| Formula | Symmetry | Theory | Result |
|---|---|---|---|
| Cu3SbTe4 | I-42m | PET-MAD-S 1.6 (machine-learned potential) | unit cell volume 448.6 Å³; number of formula units Z 2 |
| TaBeGa | C2/m | r²SCAN | conventional cell volume 158.0 Å³; number of formula units Z 4 |
| Cs3GeTe3 | C2/c | r2SCAN+rVV10 | unit cell volume 2438 Å³; number of atoms in the cell 56 |
| Sr4Ti3GeO12 | P4/mnc | r²SCAN | conventional cell volume (40 atoms) 467.2 Å³; volume per atom 11.68 Å³ |
| CoBe8Ga | R-3m | r²SCAN | cell volume V (hexagonal axes, 60 atoms) 535.8 Å³ |
| IrSbS | Pmn2_1 | r²SCAN | volume of the unit cell 116.5 Å³; number of formula units Z 2 |
| TiFeCl6 | R3 | LDA | unit cell volume (hexagonal axes, Z = 3) 489.9 Å³ |
| ZnSn3O7 | P-1 | HSE06 | conventional cell volume (Z = 2) 261.1 Å³ |
| Pb3CdSe4 | I4/mmm | WC | volume of the conventional unit cell (Z = 2) 440.2 Å³ |
| BaAg5 | P6/mmm | HSE06 | cell volume V 141.2 Å³; number of atoms in the cell 6 |
| Ag2AuSn4 | C2/m | PBEsol | volume of the conventional unit cell 328.9 Å³; number of atoms in the cell 14 |
| ordered AlSe0.875S0.125 | Pm | LDA | unit cell volume (16 atoms) 377.7 Å³ |
| BeMgCd2Se4 | P-42m | PBEsol | unit cell volume 195.0 Å³; number of atoms in the cell 8 |
| Mg5HgO6 | C2/m | SevenNet-l3i5 (machine-learned potential) | unit cell volume 256.7 Å³; number of formula units Z 2 |
| erbium oxysulfide | P-3m1 | HISS | unit cell volume (5 atoms) 80.11 Å³ |
| AuCu4In3 | P-6m2 | r²SCAN | conventional cell volume 140.6 Å³; number of atoms in the cell 8 |